Calculated properties

PBEsol+D3 gives Sr2CaSbBrCl2 (P4/mmm, No. 123) a calculated band gap of 1.53 eV.
hybrid DFT (HSE06) gives ordered AgTe0.5Se1.5 (Cc, No. 9) a calculated band gap of 0.18 eV.
hybrid DFT (HSE06) predicts that NaGaSnO4 (I-4) (on the lattice of NaGaGeO4) has a calculated band gap of 4.14 eV.
hybrid DFT (HSE06) predicts that kesterite Cu2ZnSnS4 (uniaxially strained by -3.6% along [110]) has a calculated band gap of 1.45 eV.
hybrid DFT (HSE06) gives Nb2PbC (P63/mmc, No. 194) (in the Nb2GaC lattice) a calculated band gap of 0.00 eV.
hybrid DFT (HSE06) gives rozenite (FeSO4·4H2O) a calculated band gap of 4.36 eV.
hybrid DFT (HSE06) predicts that K2Na2OSe (P4mm, No. 99) has a calculated band gap of 2.80 eV.
TPSS predicts that Cd7ZnS6Se2 (P3m1, No. 156) has a calculated band gap of 0.99 eV.
r2SCAN+U gives Mg(VO)2(PO4)2 (P21/c, No. 14) a calculated band gap of 1.82 eV.
hybrid DFT (HSE06) gives Gd3AlO6 (Cmc21) a calculated band gap of 5.84 eV.
hybrid DFT (HSE06) gives ScGa3O6 (P-6m2, No. 187) a calculated band gap of 3.80 eV.
HSE06+D3(BJ) predicts that Mo4ReS9Te (Cm, No. 8) (biaxially strained by -1.6% in the (001) plane) has a calculated band gap of 0.00 eV.